Q: What does r2SCAN meta-GGA give for SrAs2O6 in P-31m?
A: The unit cell volume (9 atoms) is 112.2 Å³.